Computed values

Within r2SCAN+rVV10, KBa3NpS6 (R-3c, #167) is found to have a DOS-weighted average of E − E_VBM over occupied Np 5f states of -1.05 eV, a number of electrons in occupied 3p states per S atom of 5.0 and a DOS-weighted average of E − E_VBM over occupied S 3p states of -1.79 eV.
Within r2SCAN+D3(BJ), ZrSn2Se4Te2 (P3m1) (+1.5% biaxial strain in the (0001) plane, other dimensions held) is found to have a frequency of the lowest Γ-point optical mode (negative values denote imaginary frequencies) of 15.45 cm-1.
Within r²SCAN, Ca8Al2Sn (Immm, #71) is found to have a volume scaling exponent of the magnetic moment of -0.13 and a bulk modulus of 29.7 GPa.
Within LDA+U+SOC, CsTmO2 (R-3m) is found to have a largest single-site spin moment (m_max) of 1.758 Bohr magnetons and a max. abs. orbital moment on a single atom of 3.392 Bohr magnetons.
Within r2SCAN+U+rVV10, In4CrBr7 (C2/m, #12) is found to have a main component V_zz of the EFG tensor at Cr of -2.95 ×10²¹ V/m², an EFG asymmetry parameter η at the Cr site of 0.28, a size of the Cr NMR quadrupolar coupling C_Q of 10.7 MHz and a highest Cr NQR frequency of 5.41 MHz.
Within r²SCAN, HfCrP (P-62m, #189) is found to have a computed SOC-corrected band gap of 0.00 eV.
Within r²SCAN, VMn6Al5 (Immm, #71) is found to have a saturation magnetic polarisation J_s of 1.22 T and a spin polarisation at the Fermi level of -36 %.
The point defect K_Ba in BaLa2ZnS5 (I4/mcm, #140) (at the defect's most favorable μ limit) was studied in r2SCAN with HSE06 band edges (remark: further charges may be stable), where its formation energy at the VBM for charge state +1 equals 0.76 eV and its formation energy at the VBM for charge state -1 equals 1.44 eV.
C24H32Br6N4Pb (P-1, #2) was studied in r2SCAN+rVV10, where its N–H nearest-neighbor distance equals 1.03 Å, its H–C nearest-neighbor distance equals 1.08 Å, its d_NN(C–C) equals 1.37 Å, its H–Br nearest-neighbor distance equals 2.29 Å and its Pb–Br nearest-neighbor distance equals 3.00 Å.
Within r²SCAN, CuSn(SO4)2 (P-1) is found to have an effective mass m_n* for electrons 10° away from [110] of 10 m_e and an electron effective mass along a direction 17° from the reciprocal axis c* of 24 m_e.
Hole transport in KCuZrSe3 (Cmcm, #63) was studied in r2SCAN + SOC (remark: The undoped crystal's own electrons and holes change the coefficient by 10 μV/K or more up to 10¹⁹ per cm³ at 600 K and up to 10¹⁹ at 900 K, and the second set's often at heavier doping and lower temperature too. Those values hang on the gap, and on giving electrons and holes the same relaxation time. r2SCAN usually makes a gap too narrow. HSE06 gives these bands a gap of 0.96 eV), where its Seebeck coefficient (1e+18 cm⁻³ doping, 300 K) equals 473 μV K⁻¹, its Seebeck coefficient (1e+19 cm⁻³ doping, 300 K) equals 279 μV K⁻¹, its Seebeck coefficient (1e+20 cm⁻³ doping, 300 K) equals 107 μV K⁻¹ and its Seebeck coefficient (1e+21 cm⁻³ doping, 300 K) equals 30 μV K⁻¹.
K migration by the interstitial mechanism in GaN (wurtzite, charge +1) was studied in HSE (remark: r2SCAN's value in the smaller cell, where this and the later corrections are taken, differs from the larger cell's by 0.29 eV; this method missed its lab check), where its (0 0 1) in-plane migration barrier equals 0.52 eV.
The point defect Ti_Al in alpha-quartz-type aluminum phosphate was studied in HSE, where its donor level (0/+) above E_v equals 3.90 eV and its donor level (0/+) below E_c equals 3.81 eV.
Within GGA-PBEsol, the neutral point defect Va_W (site 1 of 3) in Ta2W5Mo (Pbam, #55) (32-atom cell, μ_i = μ_i(pure element)) is found to have a formation energy of 4.0 eV.
Gd2Be2GeO7 (P-421m, #113) (T = 300 K) was studied in r²SCAN, where its phonon frequency at 50% of cumulative κ_lat (grain size 100 nm) equals 70 cm-1 and its phonon frequency at 90% of cumulative κ_lat (grain size 100 nm) equals 279 cm-1.
La8CuIn2 (C2/m) was studied in r²SCAN, where its unscreened intraband plasma energy equals 2.05 eV, its minimum unscreened plasma energy over polarizations equals 1.80 eV, its first (lowest) plasmon energy equals 11.28 eV, its localised surface plasmon Q factor (−ε_1/ε_2) for 633 nm light equals 0.34, its solar-weighted absorptance of an optically thick sample equals 36 % and its luminous transmittance of a 10 nm thick film equals 20 %.
Within r²SCAN, Ga2O3 (gallium oxide) (Pbcn, #60) (T = 300 K) is found to have a phonon frequency at 50% of cumulative κ_lat (grain size 100 nm) of 111 cm-1 and a phonon frequency at 90% of cumulative κ_lat (grain size 100 nm) of 278 cm-1.
Sr2YAgS4 (P2/m, #10) was studied in HSE, where its computed band gap equals 1.9 eV.
Within LDA, Ba2HfOS3 (Immm, #71) (remark: doubtful: it includes the strain energy of another functional's geometry) is found to have an enthalpy of formation of -2.5 eV per atom.
Within r2SCAN+rVV10, In3Sn2GeTe6 (C2/m, #12) is found to have a Ge–Te nearest-neighbor distance of 3.03 Å, an In–Te nearest-neighbor distance of 3.08 Å and a Sn–Te nearest-neighbor distance of 3.10 Å.
Within r2SCAN+rVV10, a random mixed crystal of ZnSn(Sb1−xAsx)2 (x = 0.25) (I-42d, #122) is found to have an enthalpy of formation of -0.1 eV per atom.
Within HSE, Sr3MgNb2O9 (strontium magnesium niobate) (P-3m1, #164) is found to have an ε_∞ of 4.04, a refractive index of 2.01, an optical birefringence of 0.031, a reflectivity below the band gap of 0.112 and a high-frequency polarizability α_∞ of 23.1 Å³ per formula unit.
Within r2SCAN+rVV10, C15H12CrN2O2S2 (P-1) is found to have a number of electrons in occupied 2p states per C atom of 2.7, a DOS-weighted average of E − E_VBM over occupied C 2p states of -5.17 eV, a number of electrons in occupied 2p states per O atom of 4.5, a DOS-weighted average of E − E_VBM over occupied O 2p states of -6.11 eV, a number of electrons in occupied 3p states per S atom of 3.5 and a DOS-weighted average of E − E_VBM over occupied S 3p states of -4.70 eV.
Within PET-MAD-S 1.6 (machine-learned potential), Mg3Pt3Ge (R-3m, #166) is found to have a frequency of the lowest Γ-point optical mode (negative values denote imaginary frequencies) of 10.67 cm-1.